Simulation summary

Within PBEsol, Tl3VS4 in I-43m is found to have a conventional cell volume of 412.0 Å³ and a number of atoms in the cell of 16.